Computed values

With derived from AMSET without the carriers' screening of phonons (r2SCAN's bands fitted to HSE06's, with spin-orbit coupling), and from the phonons' Boltzmann equation (r2SCAN), we obtain for the lanthanum indium oxide La3InO6 (Cmc21) a figure of merit zT at 900 K and optimal electron doping, with κ_l scaled from its 300 K value of 0.1206.

With derived from AMSET without the carriers' screening of phonons (r2SCAN's bands fitted to HSE06's, with spin-orbit coupling), and from the phonons' Boltzmann equation (r2SCAN+rVV10), we obtain for the magnesium beryllium selenide MgBe2Se3 (Cmc21) (temperature: 900, bands: hse06, carriers: electrons, doping: 19) a figure of merit zT at 900 K and optimal electron doping, with κ_l scaled from its 300 K value of 0.384.

Calculations on the lanthanum molybdenum oxide La2Mo3O12 (C2/c) with derived from AMSET without the carriers' screening of phonons (r2SCAN's bands fitted to HSE06's, with spin-orbit coupling), and from the phonons' Boltzmann equation (r2SCAN+U) yield a figure of merit zT at 900 K and optimal electron doping, with κ_l scaled from its 300 K value of 0.0807.